GaNbS2Se2 (Pm, monoclinic); PBE+D3(BJ); unit cell volume: 128.8 Å³; number of atoms in the cell: 6
Cu4TaNb3O12 (C2, monoclinic); GGA-PBEsol; volume of the unit cell: 552.2 Å³; number of atoms in the cell: 40; volume per atom: 13.80 Å³